First-principles data

P213 RuSi(100) on Fddd RuAl2(111) by r2SCAN+rVV10 with HSE06 band edges => valence offset (film less substrate) -0.554 eV, conduction offset (film less substrate) -0.452 eV